Crystal & Space group & Case & Functional & Result \\
\hline
ordered BeTe₀.₅Se₀.₅ & I4̄2d & at T = 300 K & r²SCAN & third-order force as a percentage of the second-order force for classical thermal displacements 16; Γ_4ph as a percentage of Γ_total for heat-carrying phonons 6; off-diagonal contribution to lattice thermal conductivity in percent 0.00 \\
NaSmGeO4 & Pnma & at 600 K & r²SCAN & third-order force as a percentage of the second-order force for classical thermal displacements 22; Γ_4ph as a percentage of Γ_total for heat-carrying phonons 11; off-diagonal contribution to lattice thermal conductivity in percent 22 \\
Sr₂OI₂ & Ibam & at T = 300 K & r2SCAN+rVV10 & third-order force as a percentage of the second-order force for classical thermal displacements 20; Γ_4ph as a percentage of Γ_total for heat-carrying phonons 12; off-diagonal contribution to lattice thermal conductivity in percent 17 \\
La2TeS2 & P-3m1 & at 600 K & r2SCAN+rVV10 & third-order force as a percentage of the second-order force for classical thermal displacements 26; Γ_4ph as a percentage of Γ_total for heat-carrying phonons 15; off-diagonal contribution to lattice thermal conductivity in percent 4 \\
A-phase VO₂ & P4/ncc & at T = 300 K & r2SCAN+U & third-order force as a percentage of the second-order force for classical thermal displacements 16; Γ_4ph as a percentage of Γ_total for heat-carrying phonons 5 \\
Ca2Sb2O7 & Fd-3m & at 300 K & r²SCAN & third-order force as a percentage of the second-order force for classical thermal displacements 14; Γ_4ph as a percentage of Γ_total for heat-carrying phonons 6; off-diagonal contribution to lattice thermal conductivity in percent 4 \\
SnPtSe₄ & C2/m & at T = 600 K & r2SCAN+rVV10 & third-order force as a percentage of the second-order force for classical thermal displacements 22; Γ_4ph as a percentage of Γ_total for heat-carrying phonons 9; off-diagonal contribution to lattice thermal conductivity in percent 1 \\
Tl2SnAs2S6 & P-3 & at 300 K & r2SCAN+rVV10 & third-order force as a percentage of the second-order force for classical thermal displacements 19; Γ_4ph as a percentage of Γ_total for heat-carrying phonons 26; off-diagonal contribution to lattice thermal conductivity in percent 25 \\